First-principles data

Within DFT-r2SCAN, MnGeO (Cm) is found to have a ΔE_hull of 292 meV/atom, a cohesive energy (E_coh) of 4.30 eV/atom, an electronic DOS g(E_F) of 0.25 per eV per atom, a bare Sommerfeld coefficient of 1.80 mJ/(mol K²) and a D_calc of 5.14 g/cm³.
CaNi2Cu3 (P6/mmm) was studied in DFT-r2SCAN, where its ΔE_hull equals 24 meV/atom, its cohesive energy (E_coh) equals 3.93 eV/atom, its electronic DOS g(E_F) equals 0.45 per eV per atom, its bare Sommerfeld coefficient equals 6.36 mJ/(mol K²) and its D_calc equals 6.87 g/cm³.